Ru3Al [Immm] by DFT-PBEsol => ν_VRH 0.296, isotropic aggregate V_P 6.564 km s⁻¹, polycrystalline shear wave velocity 3.532 km s⁻¹, Θ_D (elastic) 495.0 K